Computed values

Q: What does r²SCAN give for InGa₂N₃ in Cmc2₁?
A: The average LO phonon energy is 82 meV.

Q: What does r²SCAN give for GaSbO₄ in Cmmm?
A: The average LO phonon energy is 74 meV.

Task: estimate the r²SCAN result for half-Heusler TiCoSb.
Answer: average LO phonon energy 41 meV

Q: What does r²SCAN give for Cu₂SiS₃ in Imm2?
A: The average LO phonon energy is 47 meV.

Q: What does r²SCAN give for half-Heusler TaCoSn in F4̄3m?
A: The average LO phonon energy is 38 meV.

Q: What does r²SCAN give for Li₃P₇ in P2₁2₁2₁?
A: The average LO phonon energy is 32 meV.

Q: What does r²SCAN give for Ga₂MoO₆ in P4₂/mnm?
A: The average LO phonon energy is 71 meV.

Task: estimate the r²SCAN+rVV10 and r²SCAN result for LiI in P63mc.
Answer: average LO phonon energy 42 meV

Q: What does r²SCAN+rVV10 and r²SCAN give for Ba₃Te₂Se in P3̄m1?
A: The average LO phonon energy is 19 meV.

Q: What does r²SCAN give for Cu2ZnSiSeS3 in Cm?
A: The average LO phonon energy is 37 meV.

Q: What does r²SCAN+rVV10 and r²SCAN give for PdP₂S₆ in C2?
A: The average LO phonon energy is 36 meV.

Task: estimate the r²SCAN result for Pd₂Sc₂O₇ in Fd3̄m.
Answer: average LO phonon energy 49 meV

Task: estimate the r²SCAN result for SrY₂O₄ in Fd3̄m.
Answer: average LO phonon energy 66 meV

Q: What does r²SCAN+rVV10 and r²SCAN give for CsGaS2-mC16 in C2/c?
A: The average LO phonon energy is 22 meV.

Q: What does r²SCAN+rVV10 and r²SCAN give for Al₅Sb₃Te₃ in Pmm2?
A: The average LO phonon energy is 32 meV.

Q: What does r²SCAN give for La₂N₂S in C2/c?
A: The average LO phonon energy is 42 meV.